With HSE06 with spin–orbit coupling, we obtain for zinc-blende GaSb (F-43m) an intrinsic carrier conc. (T = 600 K) of 1.3e+16 per cm³ and an intrinsic carrier conc. (T = 900 K) of 3.1e+17 per cm³.